Computed values

Formula; Symmetry; Case; Functional; Result
BaMgZnGa2(1 0 0) surface; No. 119; film 9.1 angstroms in thickness; v2-sregTM; work function 3.34 eV
Sb2OTe2; No. 12; negative charge carriers (e⁻); HSE06 with spin–orbit coupling; "Seebeck coefficient at 300 K (doping 1e+18 per cm³) -506 μV/K; Seebeck coefficient at 300 K (doping 1e+19 per cm³) -311 μV/K; Seebeck coefficient at 300 K (doping 1e+20 per cm³) -126 μV/K; Seebeck coefficient at 300 K (doping 1e+21 per cm³) -11 μV/K"